Computed values

HfPd (space group Cmcm) by r²SCAN -> calculated electronic band gap 0.00 eV
TaIrSn (space group F-43m) by LDA (remark: doubtful: it includes the strain energy of another functional's geometry) -> E_f -0.50 eV per atom
NbMn2Ni9 (space group P4/mmm) by r²SCAN (remark: the magnetic order is undecided) -> magnetic moment per atom 0.94 Bohr magnetons per atom
Co4RhIr (space group Immm) by r²SCAN -> electronic density of states N(E_F) with SO coupling 0.55 per eV per atom, SOC-corrected cohesive energy 5.00 eV per atom
NaCuBr4 (space group P21/c) by r2SCAN+rVV10 shifted to the HSE06 gap -> calculated absorption threshold measured from the band-gap energy 0.22 eV, photon energy at which the direct absorption coefficient reaches 10 μm⁻¹ 1.56 eV, direct optical absorption coefficient α at λ = 589 nm 37 per μm, ideal solar cell efficiency η (thickness L = 0.5 μm, direct absorption) 25.6 %
Mg4LaY (space group F-43m), (110) in-plane biaxial strain of -4.5% by vdW-DF-C09 -> cell volume per atom 24.6 A^3/atom
V3Mo2 (space group R-3m), uniaxial strain ε = -1.5% along [0001] by GGA-PBEsol (remark: without LO-TO splitting) -> ω_max(Γ) 278 cm-1
Ba2VF6 (space group P2_1/c) by r2SCAN+U -> Pugh's ductility index (B/G) 2.23, speed of sound (longitudinal) 3.65 km/s, transverse speed of sound 1.94 km/s, v_m 2.16 km/s, Debye temperature T_D 250 K, minimum lattice contribution to the thermal conductivity 0.63 W m-1 K-1
ordered Ta0.5Nb0.5As (space group Pc) by LDA -> E_f -0.69 eV per atom
InGa2Sn (space group P4/mmm) by r²SCAN -> mean atoms-in-molecules (AIM) basin volume for In 23.1 Å3, mean atoms-in-molecules (AIM) basin volume for Ga 20.6 Å3, mean atoms-in-molecules (AIM) basin volume for Sn 25.6 Å3
NbRh (space group P2/m) by r²SCAN -> unscreened plasma energy of the conduction electrons 5.48 eV, minimum Drude plasma frequency over polarization directions 4.26 eV, energy of the lowest plasmon mode 10.05 eV, Q_LSP (−ε′/ε″) at 633 nm 0.22, solar absorptance of an opaque sample 34 %, daylight transmittance of a 10 nm film 17 %
La7Nb3W4O30 (space group P-1) by HSE -> calculated E_g (direct) 4.93 eV, volumetric mass density 7.07 g cm⁻³, energy above the convex hull of competing phases 6 meV/atom
Cs6PdTa4Cl4F24 (space group P-1) by r2SCAN+rVV10 -> K_0 17 GPa
Ca5Ge2As6 (space group Pbam) by r²SCAN -> mean atoms-in-molecules (AIM) basin volume for Ca 14.3 Å3, mean atoms-in-molecules (AIM) basin volume for Ge 19.3 Å3, mean atoms-in-molecules (AIM) basin volume for As 34.4 Å3
CuZn2AlTe4 (space group I-42m) by r2SCAN and r2SCAN+rVV10 (remark: signs depend on the cell's orientation) -> purely electronic Pockels coefficient r41 -2.73 pm/V, purely electronic Pockels coefficient r63 -2.72 pm/V
NiMnCr2O6 (space group R3), at 600 kelvin by r2SCAN+U -> ω at 50% κ_ph accumulation 93 cm-1, ω at 90% κ_ph accumulation 220 cm-1
Na2Li2B2O5 (space group Cmcm), (001) surface, ending in half a plane of Na over Li, from the bulk band edges by r²SCAN -> surface ionization potential (IP) 4.18 eV
ThOs2B2 (space group Fddd) by r²SCAN -> occupation n_2p per B atom 2.4, mean energy of the filled boron 2p states measured from the Fermi level -4.07 eV
Sc4Pt2In5 (space group P2/m) by r²SCAN -> lightness (L*) 78, CIELAB red-green coordinate a* 1, CIELAB b* 5, chroma C* 5
Sc11Mg9Ni4 (space group Cmmm) by r²SCAN -> magnetic moment per atom 0.00 Bohr magnetons per atom
SbAsO4 (space group P2_1/m) by r2SCAN+rVV10 -> Pugh's ductility index (B/G) 1.75, speed of sound (longitudinal) 3.68 km/s, transverse speed of sound 2.09 km/s, v_m 2.33 km/s, Debye temperature T_D 284 K, minimum lattice contribution to the thermal conductivity 0.73 W m-1 K-1
ordered Sb2Te1.5Se1.5 (space group P2_1/m) by r2SCAN+rVV10 -> calculated E_g (direct) 0.70 eV
Ni2MnGe (space group Cmcm) by r²SCAN -> density of states at the Fermi energy 0.30 per eV per atom
LaMg2Cu9 (space group P6_3/mmc) by r²SCAN -> Drude plasma frequency in the a direction 3.4 eV, plasma energy along the c axis 4.7 eV
Sr3NiPd8 (space group P-6m2) by GGA-PBEsol -> K_0 110 GPa
Hf3NiPt2Zn3 (space group P-62m) by r²SCAN -> ε′(633 nm) 3.6, optical dielectric constant (imaginary part, 633 nm) 27
MnSbSe2Cl (space group C2/m) by r2SCAN+rVV10 shifted to the HSE06 gap -> calculated absorption threshold measured from the band-gap energy 0.24 eV, photon energy at which the direct absorption coefficient reaches 10 μm⁻¹ 2.47 eV, direct optical absorption coefficient α at λ = 589 nm 0.00 per μm, ideal solar cell efficiency η (thickness L = 0.5 μm, direct absorption) 15.4 %
Sc3Hf2NbN6 (space group C2/m) by r²SCAN -> average Bader charge of Sc 1.79 e, average Bader charge of Hf 2.19 e, average Bader charge of Nb 1.78 e, average Bader charge of N -1.92 e
CuBe2GaTe4 (space group I-42m), at 600 K by r2SCAN+rVV10 -> lattice thermal conductivity κ_L in the a direction 9.8 W m-1 K-1, LTC along the b-axis 9.8 W m-1 K-1, κ_lat (c axis) 8.3 W m-1 K-1
LaMg3P3 (space group P6_3/mmc) by r2SCAN shifted to the HSE06 gap -> long-wavelength index of refraction 2.84, high-frequency dielectric constant 8.07, 589 nm refractive index 3.50, long-wavelength Δn 0.024, refractive-index anisotropy at 589 nm 0.142, photon energy at which the direct absorption coefficient reaches 1 μm⁻¹ 2.07 eV
YPd3Cu8 (space group P3m1) by r²SCAN -> Y 4d contribution to N(E_F) in states per eV per Y atom 0.61, Pd 4d contribution to N(E_F) in states per eV per Pd atom 0.28, Cu 3d contribution to N(E_F) in states per eV per Cu atom 0.11
ordered ZrSe0.5S1.5 (space group C2/m) by r2SCAN+rVV10 -> max. phonon frequency 340 cm-1, maximum longitudinal phonon frequency at the Gamma point 338 cm-1, arithmetic mean of the phonon frequencies 200 cm-1, T_D derived from the average phonon frequency 384 K, largest phonon DOS gap 0 cm-1, zero-point energy correction 37.2 meV/atom